Calculated properties

the scandium cobalt aluminum germanide Sc3CoAl3Ge2 (space group P-62m) was studied in WC, where its cell volume (9 atoms) equals 148.7 Å³.